First-principles data

## BaPd2S4 [P21/m, monoclinic], +0.8% (001) biaxial strain
DFT-PBEsol results
computed lowest direct band-gap energy E_dir: 1.111 eV